Simulation summary

[r2SCAN+rVV10 with HSE06 band edges] tetragonal Cu2ZnGeS4(001) contacted by cubic LaTe(100) (remark: this method failed a lab check: a barrier's change between two metals on one substrate): Φ_Bn = 0.71 eV, Φ_Bp = 0.95 eV
[r2SCAN+rVV10 with HSE06 band edges] Fm-3m Ag(100) on C2/c Y2SiO5(10-1) (remark: this method failed a lab check: a barrier's change between two metals on one substrate): Φ_Bn = 2.62 eV, Φ_Bp = 3.94 eV
[r2SCAN+rVV10 with HSE06 band edges] cubic YN(100) contacted by Mn5Si3-type Ti5Si3(10-10) (remark: this method failed a lab check: a barrier's change between two metals on one substrate): Φ_Bn = -0.22 eV, Φ_Bp = 1.29 eV
[r2SCAN with HSE06 band edges] ZrC on GaP(110) (remark: this method failed a lab check: a barrier's change between two contacts on one III–V crystal; this method failed a lab check: a barrier's change between two nitrides or other such compounds on Si or Ge): Φ_Bn = 1.23 eV, Φ_Bp = 1.00 eV
[r2SCAN+rVV10 with HSE06 band edges] monoclinic Sc2Si2O7(110) contacted by cubic MgPd(110) (remark: this method failed a lab check: a barrier's change between two metals on one substrate): Φ_Bn = 1.37 eV, Φ_Bp = 5.01 eV
[r2SCAN+rVV10 with HSE06 band edges] Pb(111) bonded to Ca-ended orthorhombic perovskite-type CaZrO3(010): Φ_Bn = 2.35 eV
[r2SCAN+rVV10 with HSE06 band edges] palmierite-type Ba3V2O8(0001) contacted by monoclinic MoO2(010) (remark: this method failed a lab check: a barrier's change between two metals on one substrate): Φ_Bn = 4.53 eV, Φ_Bp = 0.81 eV
[r2SCAN+rVV10 with HSE06 band edges] tetragonal NbO2(100) contacted by hexagonal Ti(10-10) (remark: this method failed a lab check: a barrier's change between two metals on one substrate): Φ_Bn = 0.56 eV, Φ_Bp = 0.96 eV
[r2SCAN with HSE06 band edges] Nb6C5 in contact with GaSb(110) (remark: this method failed its lab check): Φ_Bn = 0.37 eV, Φ_Bp = 0.17 eV
[r2SCAN+rVV10 with HSE06 band edges] monolayer PtSe2 on PdTe2 (remark: this method failed a lab check: a barrier's change between two contacts, against spectra): Φ_Bn = 0.751 eV, Φ_Bp = 0.991 eV
[r2SCAN with HSE06 band edges] RhSn2 in contact with c-BN(001) (remark: this method failed its lab check): Φ_Bn = 3.72 eV, Φ_Bp = 2.06 eV
[r2SCAN with HSE06 band edges] PdCu in contact with diamond(100) (remark: this method failed its lab check): Φ_Bn = 4.30 eV, Φ_Bp = 0.99 eV